First-principles data

Crystal, Space group, Method, Remark, Net moment [μB/formula unit]
PbAu2O2, C2/c, r2SCAN meta-GGA, -, 0.00
MnNiSn, Cmcm, r2SCAN meta-GGA, -, 0.00
GeClF3, Cmc21, r2SCAN+D4, -, 0.00
BiCu15MgZn8Ge7S32, P-4, r2SCANh, -, 0.00
NdTeI, Pmmn, DFT (PBE), 4f moments left out, 0.00
Li2GdSiN3, C2/m, r2SCAN meta-GGA, -, 0.00
VPt3, Pm-3m, DFT (PBEsol), -, 1.23
Ru3Co2Rh3, Pmm2, r2SCAN meta-GGA, another spin order may be lower, 4.78